Calculated properties

| Compound | Space group | Theory | Net moment [μB per atom] |
|---|---|---|---|
| Mn2BaGe2 | I4/mmm | r²SCAN | 0.0 |
| MnCuCs2Cl6 | C2/m | r²SCAN | 0.4 |